First-principles data

formula & symmetry & case & theory & remark & result \\
\hline
Ba3SnTeS4 & Cmcm & K on Ba's site, site 8f at 0 0.35 0.02, in the growth that favours it most & r2SCAN+rVV10 with HSE06 band edges & further charges may be stable & formation energy E$_{f}$ of the defect with charge 0 for a Fermi level at the top of the valence band 0.64 eV; formation energy E$_{f}$ of the defect with charge -1 for a Fermi level at the top of the valence band 1.32 eV \\
Rb$_{2}$InMoF$_{6}$ & Fm$\bar{3}$m, No. 225 & - & r2SCAN+U & - & magnetic moment 0.00 μB per atom \\
AgCuGa2O4 & P-6m2 & N on O's site, site 2g at 0 0 0.18, in the growth that favours it most & r2SCAN with HSE06 band edges & further charges may be stable & formation energy E$_{f}$ of the defect with charge -1 for a Fermi level at the top of the valence band 4.29 eV \\
Ca$_{4}$Al$_{2}$Si$_{2}$O$_{11}$ & C2, No. 5 & - & r2SCAN shifted to the HSE06 gap & - & refractive index at 589 nm for light polarized at 9° to a 1.76; refractive index for 589 nm light polarised parallel to the b-axis 1.76; index of refraction at 589 nm almost perpendicular to the ab-plane 1.79 \\